Calculated properties

compound, space group, method, result
RbBiAuCl₆, C2, r2SCAN+rVV10, Au-projected spin moment magnitude from a calculation with spin-orbit coupling 0.44 μB
Ca₃Mg₄Ga₄, Immm, r²SCAN, plasma frequency ωp 3.86 eV; RMS Fermi velocity 4.82 ×10⁵ m/s; figure of merit ρ0λ 17.1 ×10⁻¹⁶ Ω m²; lowest Drude plasma frequency 3.41 eV; largest principal plasma frequency 4.22 eV; ρλ product along the best axis 14.0 ×10⁻¹⁶ Ω m²